Calculated properties

formula & space group & theory & remark & result \\
\hline
KTl₂ZnCl₅ & P2₁ & r2SCAN+rVV10 & - & volume of the conventional unit cell (18 atoms) 474.3 Å³; volume per atom 26.35 Å³ \\
Co2PtNi2Al5 & P4/mmm & PBEsol & - & cell volume 120.6 Å³; number of atoms in the cell 10 \\
Pd₂NiAu & R-3m & SevenNet-0 (machine-learned potential) & - & unit cell volume (hexagonal axes) 183.8 Å³; number of atoms in the cell 12 \\
SrInSnH & P3m1 & AM05 & - & unit cell volume (Z = 1) 96.14 Å³ \\
CuPt-ordered In2AsSb & R3m & LDA & - & unit cell volume (hexagonal axes) 361.6 Å³; number of formula units Z 3; volume per atom 30.14 Å³ \\
BeCa₂O₃ & Imm2 & MACE-MPA-0 (machine-learned potential) & doubtful & unit cell volume (Z = 2) 140.3 Å³ \\
Ge₂BiSbTe₅ & P1 & PBEsol & - & cell volume V 276.2 Å³; number of formula units Z 1 \\
Rh & I4/mmm & GFN1-xTB (tight binding) & - & unit cell volume 29.11 Å³; number of atoms in the cell 2; volume per atom 14.55 Å³ \\